Simulation summary

With r2SCAN+D3(BJ), we obtain for LiNbO3-type TiMgO3 in R3c, no. 161 an average electronic part of the relative permittivity of 4.691, an isotropically averaged refractive index n(λ → ∞) of 2.166 and a n_e − n_o of -0.113. Experiment gives TiMgO3 (geikielite (hexagonal), R-3) a refractive index of 2.19 (mean index).